DFT results

When Al3BP4 (space group P-43m, #215) is calculated with DFT-PBE, the cell volume V is 146.8 Å³, the number of atoms in the cell is 8 and the volume per atom is 18.35 Å³.